{"compound": "W2CuPt", "space_group": "Pmmm", "method": "MACE-MPA-0 (machine-learned potential)", "lowest optical phonon at the zone centre (negative if imaginary) [cm⁻¹]": 56.54}
{"compound": "Ti4Zr", "space_group": "I4/m", "method": "DFT-HSE06", "lowest optical phonon at the zone centre (negative if imaginary) [cm⁻¹]": 112.7}
{"compound": "Ti3Mo2Ge3C8", "space_group": "#156", "method": "DFT-r2SCAN", "lowest optical phonon at the zone centre (negative if imaginary) [cm⁻¹]": 36.96}
{"compound": "Sc2SbSe", "space_group": "#123", "system": "in the In2SbSe lattice", "method": "DFT-PBEsol", "lowest optical phonon at the zone centre (negative if imaginary) [cm⁻¹]": 46.10}
{"compound": "vanadium silicide (VSi2)", "space_group": "#70", "system": "ε_biax = -1.5% in the (100) plane", "method": "SevenNet-l3i5 (machine-learned potential)", "lowest optical phonon at the zone centre (negative if imaginary) [cm⁻¹]": 153.4}
{"compound": "TeSe3O", "space_group": "#1", "system": "ε_biax = -2% in the (010) plane", "method": "MACE-MPA-0 (machine-learned potential)", "lowest optical phonon at the zone centre (negative if imaginary) [cm⁻¹]": 27.51}
{"compound": "intermetallic Zr3Rh2NiGa3", "space_group": "#189", "method": "PET-OMat-S (machine-learned potential)", "lowest optical phonon at the zone centre (negative if imaginary) [cm⁻¹]": 105.8}
{"compound": "CaLaRu2Sn2", "space_group": "P4mm", "method": "rev-vdW-DF2", "lowest optical phonon at the zone centre (negative if imaginary) [cm⁻¹]": 76.73}